Calculated properties

GW (G0W0 from PBE) run on BeHgGe2P4 (space group I-4, no. 82) finished: computed minimum vertical band gap = 1.773 eV
r2SCAN run on Sr6Nb7O21 (space group R-3, no. 148), (11-20) surface, terminated by NbO over 2 O and, on the other side, terminated by 2 O over SrNbO, 2 O and SrNb finished: surface energy averaged over both terminations = 1.45 J/m2, mean surface stress (fxx + fyy)/2 (tension positive) = 0.5 N/m
r²SCAN+rVV10 run on CsCuZrTeS2 (space group Cmcm, no. 63) finished: optical dielectric constant (real part, 633 nm) = 7.6, ε″(633 nm) = 8.5
r2SCAN run on In2Sn (space group I4/mmm, no. 139) (remark: metallic, and in good metals electrons carry most of the heat) finished: B/G ratio = 9.14, speed of sound (longitudinal) = 2.60 km s⁻¹, shear-wave speed cs = 0.80 km s⁻¹, average sound velocity = 0.92 km s⁻¹, Debye temperature θD = 91 K, κph,min = 0.26 W/mK
r2SCAN run on Zr3TaPd12 (space group P4/mmm, no. 123) finished: computed Eg (with SOC) = 0.00 eV
r²SCAN+rVV10 run on Ag2AsSe5 (space group P1, no. 1) finished: C44 = 9.9 GPa, C55 = 6.4 GPa, C66 = 8.9 GPa, C14 = 2.3 GPa, C15 = 0.8 GPa, C16 = 5.5 GPa
r2SCAN run on C36 HfZn2 finished: C11 = 225 GPa, C12 = 73.4 GPa, C13 = 69.6 GPa, C33 = 228 GPa, C44 = 74.0 GPa
r²SCAN+rVV10 run on K2ZrTeS2 (space group Cmcm, no. 63) finished: electric field gradient Vzz at K = -1.27 ×10²¹ V/m², quadrupole asymmetry parameter for potassium = 0.85, modulus of the potassium nuclear quadrupole coupling e²Qq/h = 1.85 MHz, highest NQR transition frequency for K = 1.03 MHz, electric field gradient Vzz at Zr = 8.36 ×10²¹ V/m², quadrupole asymmetry parameter for zirconium = 0.28